Simulation summary

## trigonal CdZnPdF6 (P-31c)
r²SCAN results
basal-plane hole effective mass: 14 m_0

## hexagonal Y3AgSnS7 (P63)
HSE06 results
computed minimum direct band gap: 2.54 eV
computed band gap with SOC: 2.52 eV
computed E_g^dir (with SOC): 2.53 eV

## tetragonal Cs2TlCaCl5 (P4/mmm)
r2SCAN+rVV10 shifted to the HSE06 gap results
long-wavelength limit of the optical refractive index n_∞: 1.69
optical dielectric constant: 2.86
n(589 nm): 1.72
long-wavelength birefringence: 0.023
birefringence (λ = 589 nm): 0.022
Abbe's number: 31

## Ca3BiP (Pnma)
HSE06 results
optical dielectric constant: 8.45
refractive index: 2.91
Δn: 0.067
normal-incidence reflectivity from ε_∞: 0.238
electronic polarizability volume: 26.4 Å³ per formula unit

## trigonal Mg2Ga2Se5 (P-3m1)
r2SCAN+rVV10 results
average on-site IFC (Mg): 80 N/m
average on-site IFC (Ga): 153 N/m
average on-site IFC (Se): 117 N/m

## LiLa(CO3)2 (C2/c)
r²SCAN results
stiffness coefficient c11: 148 GPa
stiffness coefficient c12: 84.1 GPa
stiffness coefficient c13: 74.7 GPa
stiffness coefficient c22: 144 GPa
stiffness coefficient c23: 77.5 GPa
stiffness coefficient c33: 141 GPa

## hexagonal Ti2BiAs (P63/mmc)
r²SCAN results
Ti 3d orbital occupancy per atom: 3.0
mean energy of the filled titanium 3d states measured from the Fermi level: -2.00 eV
Bi 6s orbital occupancy per atom: 1.7
mean energy of the filled bismuth 6s states measured from the Fermi level: -11.21 eV
Bi 6p orbital occupancy per atom: 3.6
mean energy of the filled bismuth 6p states measured from the Fermi level: -2.87 eV

## Hf2Ti4Al3C3 (C2/c)
r²SCAN results
enthalpy of formation: -0.80 eV/atom

## triclinic RhSi3As2 (P1)
r²SCAN results
elastic shear modulus: 75.4 GPa
Young's modulus of elasticity: 185 GPa
Poisson's ratio: 0.23
mass density: 5.18 g/cm3
bulk modulus under hydrostatic loading: 112 GPa
universal anisotropy index A^U: 0.80

## orthorhombic Rh2TaSi (Cmcm)
r²SCAN results
imaginary part of the dielectric constant due to interband transitions at 0.5 eV: 15
imaginary part of the dielectric constant due to interband transitions at 0.75 eV: 22
imaginary part of the dielectric constant due to interband transitions at 1 eV: 28
imaginary part of the dielectric constant due to interband transitions at 1.25 eV: 26
imaginary part of the dielectric constant due to interband transitions at 1.5 eV: 31
imaginary part of the dielectric constant due to interband transitions at 2 eV: 31

## monoclinic TiBi4 (C2/c), (001) surface plane, 6.8 Å thick film
PBEsol results
E_vac − E_VBM: 4.35 eV

## monoclinic La4BiSbTe2 (P2/m)
r2SCAN+rVV10 results
free-carrier plasma energy without interband screening: 3.76 eV
smallest principal Drude plasma energy ħω_p: 3.68 eV
lowest plasmon frequency: 1.20 eV
extent of the optically clear region above the plasmon energy: 0.23 eV
fraction of incident sunlight absorbed by an opaque specimen: 62 %
T_lum (film thickness 10 nm): 49 %

## tetragonal calcium pernitride (I4/mmm)
r²SCAN results
Ca 3d PDOS at E_F (states/eV/Ca atom): 0.032
N 2p PDOS at E_F (states/eV/N atom): 0.12

## trigonal Mg4Zn2S3Se3 (P3m1), cell parameters taken from Cd4Zn2S3Se3
MACE-MPA-0 (machine-learned potential) results
remark: without LO-TO splitting
highest optical phonon frequency at Γ: 322 cm-1

## tetragonal ordered Hf0.5Zr0.5SiO4 (I-4m2)
r²SCAN results
rms vibrational amplitude of hafnium in the c direction at 298 K: 0.049 Å
√⟨u_⊥c²⟩ of Hf at 298 K: 0.051 Å
rms vibrational amplitude of zirconium in the c direction at 298 K: 0.049 Å
√⟨u_⊥c²⟩ of Zr at 298 K: 0.052 Å
rms vibrational amplitude of silicon in the c direction at 298 K: 0.046 Å
√⟨u_⊥c²⟩ of Si at 298 K: 0.056 Å

## tetragonal La3MgZn2 (P4/mmm)
r²SCAN results
free-carrier plasma energy without interband screening: 3.38 eV
smallest principal Drude plasma energy ħω_p: 3.29 eV
lowest plasmon frequency: 11.31 eV
plasmonic figure of merit −ε′/ε″ at 633 nm: 0.28
fraction of incident sunlight absorbed by an opaque specimen: 37 %
T_lum (film thickness 10 nm): 23 %

## tetragonal FrLiZnS2 (I-4m2)
r²SCAN results
convex hull distance ΔE_hull: 0.0 meV atom⁻¹
mass density: 4.99 g/cm3
SOC-corrected formation energy: -1.304 eV/atom

## trigonal LiLaBe2H8 (P-3)
r²SCAN results
basal-plane hole effective mass: 1.2 m_0
effective mass of holes in the c direction: 1.3 m_0

## film of NiO(100) on KN3(001)
r2SCAN+rVV10 with HSE06 band edges results
VBO (NiO − KN3): 1.17 eV
CBO (NiO − KN3): 0.276 eV

## tetragonal FePd2Pt9 (P4/mmm)
r²SCAN results
incompressibility: 248 GPa

## cubic Sr4NiSb3O12 (Im-3m)
r2SCAN+U results
total DOS at the Fermi energy calculated with SOC: 0.11 per eV per atom

## monoclinic Sr2LaYSe4 (P2/m)
r2SCAN+rVV10 results
imaginary part of the dielectric constant due to interband transitions at 3 eV: 0.72
imaginary part of the dielectric constant due to interband transitions at 5 eV: 6.0

## tetragonal IrTi4Al5 (P4/mmm)
HSE06 results
incompressibility: 135 GPa

## CoNiZnGe (F-43m)
r²SCAN results
saturation magnetization: 0.35 T
spin polarization at the Fermi level: 18 %

## MgLiCuSnSTe3 (P1)
GW (G₀W₀@r2SCAN) results
computed minimum direct band gap: 1.320 eV
50th-percentile optical transition energy: 4.893 eV

## monoclinic As2SeS2 (P21/c), substitutional N on the S site, atomic position 4e: 0.37, 0.63, 0.38
HSE06 results
(-/0) charge transition level above the VBM: 0.60 eV
(-/0) charge transition level below the CBM: 1.19 eV

## monoclinic ScGeTe3 (P21/m)
r2SCAN+rVV10 results
atomic volume: 29.7 Å³/atom

## 63.3HfO2·25.6TiO2·11.1Y2O3 glass
r2SCAN+rVV10 results
remark: a learned potential made the glass
ρ: 7.506 g/cm3
Young's modulus of elasticity: 135.308 GPa
average cation coordination number: 6.364
avg. bond length: 2.118 Å
energy of formation ΔE_f: -3.678 eV/atom

## Rb3GaP2 (Ibam)
r2SCAN+rVV10 results
convex hull distance ΔE_hull: 45 meV atom⁻¹
cohesive energy of the solid: 2.61 eV/atom
mass density: 3.42 g/cm3

## tetragonal Gd2Ti2O5Te2 (I4/mmm)
r2SCAN+rVV10 results
Gd 5d PDOS at E_F (states/eV/Gd atom): 0.086
Gd 4f PDOS at E_F (states/eV/Gd atom): 0.016
Ti 3d PDOS at E_F (states/eV/Ti atom): 0.37
O 2p PDOS at E_F (states/eV/O atom): 0.011
Te 5s PDOS at E_F (states/eV/Te atom): 0.001
Te 5p PDOS at E_F (states/eV/Te atom): 0.37

## C30H32N2 (P-1)
HSE06 results
computed band-gap energy: 4.58 eV

## monoclinic MgAl4O7 (C2/c)
r²SCAN results
centre of the most intense infrared absorption band: 747 cm-1
maximum IR mode intensity: 1148 km/mol
summed IR intensity ΣI_IR: 7924 km/mol
highest longitudinal-optic (LO) polar mode frequency: 995 cm-1